DFT-r2SCAN gives GaAgTeSe (I212121, No. 24) (remark: signs depend on the cell's orientation) a NLO coefficient d14 of 82.4 pm/V. DFT-r2SCAN gives GaAg2BS4 (I-4, No. 82) (remark: signs depend on the cell's orientation) a NLO coefficient d31 of -17.9 pm/V and a NLO coefficient d14 of 15.5 pm/V. DFT-r2SCAN predicts that AlGaMgSe4 (I-4, No. 82) (remark: signs depend on the cell's orientation) has a NLO coefficient d14 of 17.3 pm/V and a NLO coefficient d31 of -1.91 pm/V. DFT-r2SCAN gives SD-Li2PO2N (remark: signs depend on the cell's orientation) a NLO coefficient d32 of -0.68 pm/V, a NLO coefficient d31 of -0.35 pm/V and a NLO coefficient d33 of 0.33 pm/V.